First-principles data

Formula  Symmetry  Functional  Remark  Result
orthorhombic Ru2Co3Ga  Cmmm, orthorhombic  PBEsol  another spin order may be lower  total magnetic moment 3.11 μB/formula unit
cubic Ba2NiReO6  Fm-3m, cubic  r2SCAN  the magnetic order is undecided  total spin moment 3.0 μB per formula unit
hexagonal CoCu2  P-6m2, hexagonal  r2SCAN+rVV10  another spin order may be lower  net magnetic moment 1.81 μB/formula unit
monoclinic BeAl2Si34C36  Cm, monoclinic  r2SCAN  -  magnetic moment per formula unit 0.00 μB
Ba3Sc2GeV2AsO5  I4mm  r2SCAN  -  total spin moment 0.00 μB per formula unit
Ba4Ag2In  R-3m  r2SCAN  -  magnetic moment per formula unit 0.39 μB
ScNiAl4  Cmcm  r2SCAN  -  total spin moment 0.00 μB/formula unit
hexagonal Zn4InGaO7  P6_3/mmc, hexagonal  r2SCAN+rVV10  -  total magnetic moment 0.00 μB per formula unit
orthorhombic Co8BeAl5  Cmmm, orthorhombic  r2SCAN  the magnetic order is undecided  total magnetic moment per formula unit 0.00 μB
orthorhombic HfTaTi2O8  Pmmm, orthorhombic  revTPSS  another spin order may be lower  total spin moment per formula unit 0.79 μB
rhombohedral Rb4PaU3S8  R-3m, rhombohedral  r2SCAN+rVV10  -  total magnetic moment 0.00 μB per formula unit
rhombohedral Mn2CrTiTe6  R3, rhombohedral  r2SCAN+rVV10  -  magnetic moment 12.07 μB/formula unit
monoclinic MgHg2Se3  Cc, monoclinic  r2SCANh  -  net moment per formula unit 0.00 μB
orthorhombic CoPd2Te2  Ibam, orthorhombic  PBEsol  -  net moment per formula unit 0.00 μB
Ba4Nd4Cd4HF  I-4  r2SCAN+rVV10  4f moments left out; the magnetic order is undecided  total spin moment per formula unit 1.17 μB
tetragonal Rb2MnCrO4  I-4, tetragonal  r2SCAN  -  total magnetic moment 3.00 μB per formula unit